Simulation summary

## AlAuHf (P-6m2, no. 187)
r²SCAN-L results
volume of the unit cell (3 atoms): 53.99 Å³

## NbZrN2 (P-6m2, no. 187)
optB88-vdW results
volume of the unit cell: 45.91 Å³
number of atoms in the cell: 4

## Sn2Si4C5Ge (Cm, no. 8)
r2SCAN meta-GGA results
volume of the unit cell: 324.5 Å³
number of formula units Z: 2
volume per atom: 13.52 Å³

## CuNiZr4 (P4/mmm, no. 123)
OFR2 results
volume of the unit cell: 111.2 Å³
number of atoms in the cell: 6